Computed values

* F6UZn in C2/m: r2SCAN+U energy above hull 63 meV/atom, density 5.01 g/cm³